GGA-PBEsol run on tetragonal perovskite lead titanium oxide finished: conventional cell volume = 62.92 Å³, number of formula units Z = 1
r²SCAN run on GaIr₂Pr₂ (C2/c, no. 15) finished: conventional cell volume = 437.4 Å³, number of atoms in the cell = 20